Formula; Symmetry; System; Method; Remark; Net magnetic moment [μB per atom]
Cs2B4C5N3; R-3m; -; r²SCAN+rVV10; -; 0.00
Fe2Pd6Sb; Fmmm; -; r²SCAN; -; 0.00
Y6Mg9Co2; Pnnm; -; r²SCAN; -; 0.00
Zr2VFe3; R-3m; -; MS-PBEl; doubtful; 0.52
Sc4Ag; C2/m; -; r²SCAN; -; 0.08
CaCu5-type YFe5; P6/mmm; -; r²SCAN; -; 2.02
Zr2NiZn3; -; thin film exposing the (10-10) face, roughly 9 angstroms thick, using the ordered phase's crystallographic axes, outermost zinc atoms replaced by mercury; HSE12; -; 0.34
SrFe2O6; P63/mcm; -; PBEsol; not the ground state; 0.67
SrRu3O9; P-3m1; -; r²SCAN; -; 0.00
V3Te4; C2/m; -; BEEF-vdW; -; 0.31
Cu2Ti3O8; C2/m; -; r²SCAN+U; -; 0.00
K2HgNp3O12; C2/m; -; r²SCAN; -; 0.06